r²SCAN predicts that orthorhombic Al3Zn8Ba3 (Immm) has a reflectance (λ = 450 nm) of 61 %, a reflectance (λ = 550 nm) of 64 %, a reflectance (λ = 633 nm) of 61 % and a reflectance (λ = 650 nm) of 61 %.
r²SCAN predicts that cubic ordered YSe0.75S0.25 (Pm-3m) has a reflectance (λ = 450 nm) of 25 %, a reflectance (λ = 550 nm) of 67 %, a reflectance (λ = 633 nm) of 81 % and a reflectance (λ = 650 nm) of 83 %.
r²SCAN gives BaYB12 (Fm-3m) a reflectance (λ = 450 nm) of 27 %, a reflectance (λ = 550 nm) of 22 %, a reflectance (λ = 633 nm) of 15 % and a reflectance (λ = 650 nm) of 13 %.
r²SCAN predicts that SrPd2P (Pnma) has a reflectance (λ = 450 nm) of 43 %, a reflectance (λ = 550 nm) of 41 %, a reflectance (λ = 633 nm) of 43 % and a reflectance (λ = 650 nm) of 42 %.
r²SCAN predicts that monoclinic AlCu2Ca8 (C2/m) has a reflectance (λ = 450 nm) of 59 %, a reflectance (λ = 550 nm) of 66 %, a reflectance (λ = 633 nm) of 65 % and a reflectance (λ = 650 nm) of 66 %.
r²SCAN predicts that hexagonal AlZr4C2S (P-6m2) has a reflectance (λ = 450 nm) of 43 %, a reflectance (λ = 550 nm) of 42 %, a reflectance (λ = 633 nm) of 45 % and a reflectance (λ = 650 nm) of 46 %.
r2SCAN+rVV10 gives monoclinic Pt2CoTe6 (C2/m) a reflectance (λ = 450 nm) of 45 %, a reflectance (λ = 550 nm) of 47 %, a reflectance (λ = 633 nm) of 47 % and a reflectance (λ = 650 nm) of 46 %.
r²SCAN gives Y2IrAuAl4 (Amm2) a reflectance (λ = 450 nm) of 48 %, a reflectance (λ = 550 nm) of 53 %, a reflectance (λ = 633 nm) of 58 % and a reflectance (λ = 650 nm) of 57 %.